Calculated properties

MgCu2SnTe4 (space group I-4) | PET-OMat-S (machine-learned potential) | volume of the unit cell (16 atoms) 490.8 Å³
PdSiSe3 (space group C2/m, no. 12) | r²SCAN+rVV10 | volume of the unit cell 477.6 Å³ | number of formula units Z 4 | volume per atom 23.88 Å³
NiZnGe6N6 (space group Fm-3m, no. 225) | DFT-PBEsol | volume of the unit cell (56 atoms) 1717 Å³
t-LaVO4 | r²SCAN+rVV10 | volume of the unit cell (24 atoms) 361.4 Å³
Zr3GeO8 (space group I-42m, no. 121) | DFT-PBE | volume of the unit cell (Z = 2) 268.1 Å³
LiTlHgZnS4 (space group I-4, no. 82) | DFT-r2SCAN | volume of the unit cell (16 atoms) 370.1 Å³
CaPdBN (space group P4/nmm, no. 129) | DFT-r2SCAN | volume of the unit cell (Z = 2) 107.7 Å³
Hf2ZrTiS8 (space group Pm, no. 6) | HSE06+D3 | volume of the unit cell 266.7 Å³ | number of formula units Z 1
NiCuAl2 (space group P2/m, no. 10) | DFT-PBE | volume of the unit cell 52.49 Å³ | number of formula units Z 1
Ga4AlP3Sb2 (space group Cm, no. 8) | DFT-PBEsol | volume of the unit cell 464.0 Å³ | number of formula units Z 2
Rb2MnI5Br (space group I4mm) | DFT-HSE06 | volume of the unit cell 730.2 Å³ | number of atoms in the cell 18 | volume per atom 40.57 Å³
LiCo2GaO4 (space group I-42m, no. 121) | DFT-PBEsol (remark: not the ground state) | volume of the unit cell 175.9 Å³ | number of formula units Z 2
LiRhIn2 (space group Fm-3m, no. 225) | vdW-DF | volume of the unit cell (16 atoms) 294.6 Å³
Al2InGa2P3As2 (space group Cm) | PET-OMat-S (machine-learned potential) | volume of the unit cell 458.8 Å³ | number of formula units Z 2
BaMnO3 (space group P6_3mc, no. 186) | vdW-DF-cx | volume of the unit cell (10 atoms) 131.5 Å³
C3Sb5As (space group P-1, no. 2) | r²SCAN+rVV10 | volume of the unit cell (Z = 8) 1653 Å³
FeIrSb5Te (space group C2/m, no. 12) | DFT-r2SCAN | volume of the unit cell (Z = 4) 784.3 Å³
Hg4SeTeS2 (space group Pmm2, no. 25) | Stillinger-Weber (force field) | volume of the unit cell 222.4 Å³ | number of formula units Z 1
CsKOsO4 (space group I-4, no. 82) | DFT-r2SCAN | volume of the unit cell (Z = 2) 359.1 Å³ | volume per atom 25.65 Å³
GaAs | DFT-PBEsol | volume of the unit cell 181.4 Å³ | number of formula units Z 4 | volume per atom 22.67 Å³
CdCu2 (space group I4/mmm) | DFT-PBE | volume of the unit cell (6 atoms) 88.98 Å³
Ca4Cu3Zn5 (space group Pm, no. 6) | DFT-r2SCAN | volume of the unit cell 236.0 Å³ | number of formula units Z 1 | volume per atom 19.67 Å³
TiRh2Cu (space group P4/mmm, no. 123) | DFT-r2SCAN | volume of the unit cell 53.72 Å³ | number of formula units Z 1
Sc3GaAl4N8 (space group Cm, no. 8) | DFT-PBEsol | volume of the unit cell 379.0 Å³ | number of formula units Z 2 | volume per atom 11.84 Å³